Formula  Space group  Functional  Result
GaTe  R3m, rhombohedral  r2SCAN+rVV10 and r2SCAN  largest longitudinal e 0.13 C/m²; largest longitudinal d 2.5 pC/N; largest shear d 4.8 pC/N; size of hydrostatic d 1.9 pC/N; largest longitudinal g 34.5 mV m/N; largest thickness coupling k2 0.2 %
NaClO3  P213  DFT (r2SCAN)  largest longitudinal e 0.01 C/m²; largest longitudinal d 0.2 pC/N; largest shear d 0.4 pC/N; size of hydrostatic d 0.0 pC/N; largest longitudinal g 5.0 mV m/N; largest thickness coupling k2 0.0 %
Y₃FeO₆  Cmc2₁, orthorhombic  r2SCAN+U and HSE06  largest longitudinal e 0.25 C/m²; largest longitudinal d 2.0 pC/N; largest shear d 4.7 pC/N; size of hydrostatic d 0.1 pC/N; largest longitudinal g 16.0 mV m/N; largest thickness coupling k2 0.2 %
CaLaMgTaO6  Pc  DFT (r2SCAN)  largest longitudinal e 0.21 C/m²; largest longitudinal d 1.5 pC/N; largest shear d 2.5 pC/N; size of hydrostatic d 0.6 pC/N; largest longitudinal g 7.1 mV m/N; largest thickness coupling k2 0.1 %
InGaS₃  Cmc2₁, orthorhombic  r2SCAN+rVV10 and r2SCAN  largest longitudinal e 0.24 C/m²; size of hydrostatic d 0.7 pC/N; largest thickness coupling k2 0.4 %; largest clamped film e31f 0.20 C/m²; largest harvesting figure 0.5 GPa
MgTaNbO₆  P2₁2₁2, orthorhombic  DFT (r2SCAN)  largest longitudinal e 0.00 C/m²; largest longitudinal d 0.0 pC/N; largest shear d 0.5 pC/N; size of hydrostatic d 0.0 pC/N; largest longitudinal g 0.1 mV m/N; largest thickness coupling k2 0.0 %
SrGaAsO  P6₃mc, hexagonal  DFT (r2SCAN)  largest longitudinal e 0.48 C/m²; largest longitudinal d 5.5 pC/N; largest shear d 12.7 pC/N; size of hydrostatic d 3.1 pC/N; largest longitudinal g 48.6 mV m/N; largest thickness coupling k2 1.8 %
Ga2AlCrO6  R3  r2SCAN+U and HSE06  largest longitudinal e 0.62 C/m²; largest longitudinal d 2.6 pC/N; largest shear d 5.0 pC/N; size of hydrostatic d 0.6 pC/N; largest longitudinal g 25.4 mV m/N; largest thickness coupling k2 0.9 %
Ca₇H₁₂Cl₂  P6̄, hexagonal  DFT (r2SCAN)  largest longitudinal e 0.18 C/m²; largest longitudinal d 2.5 pC/N; largest shear d 5.0 pC/N; size of hydrostatic d 0.0 pC/N; largest longitudinal g 26.9 mV m/N; largest thickness coupling k2 0.4 %
rhombohedral ZnIn₂S₄  R3m, rhombohedral  r2SCAN+rVV10 and r2SCAN  largest longitudinal e 1.09 C/m²; largest longitudinal d 17.8 pC/N; largest shear d 13.9 pC/N; size of hydrostatic d 15.7 pC/N; largest longitudinal g 141 mV m/N; largest thickness coupling k2 14.5 %
inverse spinel MgGa₂O₄  P4₁22, tetragonal  DFT (r2SCAN)  largest longitudinal e 0.00 C/m²; largest longitudinal d 0.0 pC/N; largest shear d 0.1 pC/N; size of hydrostatic d 0.0 pC/N; largest longitudinal g 0.0 mV m/N; largest thickness coupling k2 0.0 %
Li2CaHfF8  I-4  DFT (r2SCAN)  largest longitudinal e 0.08 C/m²; largest longitudinal d 1.4 pC/N; largest shear d 8.0 pC/N; size of hydrostatic d 0.0 pC/N; largest longitudinal g 21.4 mV m/N; largest thickness coupling k2 0.1 %
BaAg₂SiSe₄  I222, orthorhombic  r2SCAN+rVV10 and r2SCAN  largest longitudinal e 0.06 C/m²; largest longitudinal d 1.7 pC/N; largest shear d 8.4 pC/N; size of hydrostatic d 0.0 pC/N; largest longitudinal g 17.0 mV m/N; largest thickness coupling k2 0.1 %
AgVP2Se6  P1  r2SCAN+rVV10 and HSE06  largest longitudinal e 0.19 C/m²; largest longitudinal d 3.2 pC/N; largest shear d 6.0 pC/N; size of hydrostatic d 1.4 pC/N; largest longitudinal g 30.1 mV m/N; largest thickness coupling k2 0.4 %
CuAu-type CuInS₂  -  DFT (r2SCAN)  largest longitudinal e 0.32 C/m²; largest longitudinal d 4.2 pC/N; largest shear d 9.2 pC/N; size of hydrostatic d 0.0 pC/N; largest longitudinal g 38.5 mV m/N; largest thickness coupling k2 0.7 %
CaMn(SeO4)2  I-4m2  r2SCAN+U and HSE06  largest longitudinal e 0.34 C/m²; largest longitudinal d 4.2 pC/N; largest shear d 10.4 pC/N; size of hydrostatic d 0.0 pC/N; largest longitudinal g 44.8 mV m/N; largest thickness coupling k2 0.9 %
Ba₃La₄O₉  R3, rhombohedral  DFT (r2SCAN)  largest longitudinal e 0.97 C/m²; largest longitudinal d 8.0 pC/N; largest shear d 11.0 pC/N; size of hydrostatic d 3.5 pC/N; largest longitudinal g 25.0 mV m/N; largest thickness coupling k2 1.9 %
CsZn₂(BO₃)Cl₂  R32, rhombohedral  DFT (r2SCAN)  largest longitudinal e 0.12 C/m²; largest longitudinal d 2.6 pC/N; largest shear d 5.9 pC/N; size of hydrostatic d 0.0 pC/N; largest longitudinal g 62.8 mV m/N; largest thickness coupling k2 0.4 %
CeSc₃(BO₃)₄  R32, rhombohedral  r2SCAN+U and HSE06  largest longitudinal e 0.87 C/m²; largest longitudinal d 11.9 pC/N; largest shear d 30.4 pC/N; size of hydrostatic d 0.0 pC/N; largest longitudinal g 80.6 mV m/N; largest thickness coupling k2 2.1 %
LaAgNb₂O₇  I4̄m2, tetragonal  DFT (r2SCAN)  largest longitudinal e 0.55 C/m²; size of hydrostatic d 0.0 pC/N; largest thickness coupling k2 0.4 %
ScHfWO₆  P4₂nm, tetragonal  r2SCAN+U and HSE06  largest longitudinal e 0.28 C/m²; largest longitudinal d 0.8 pC/N; largest shear d 1.5 pC/N; size of hydrostatic d 1.3 pC/N; largest longitudinal g 2.7 mV m/N; largest thickness coupling k2 0.1 %
Al₈SiO₁₄  Pmc2₁, orthorhombic  DFT (r2SCAN)  largest longitudinal e 0.18 C/m²; largest longitudinal d 1.1 pC/N; largest shear d 2.4 pC/N; size of hydrostatic d 0.2 pC/N; largest longitudinal g 19.3 mV m/N; largest thickness coupling k2 0.2 %
ZnBeO₂  I4̄2d, tetragonal  DFT (r2SCAN)  largest longitudinal e 0.65 C/m²; largest longitudinal d 2.6 pC/N; largest shear d 5.7 pC/N; size of hydrostatic d 0.0 pC/N; largest longitudinal g 34.0 mV m/N; largest thickness coupling k2 1.6 %
Ag₂HgSiS₄  Pmn2₁, orthorhombic  DFT (r2SCAN)  largest longitudinal e 0.61 C/m²; largest longitudinal d 12.3 pC/N; largest shear d 23.4 pC/N; size of hydrostatic d 0.5 pC/N; largest longitudinal g 103 mV m/N; largest thickness coupling k2 3.0 %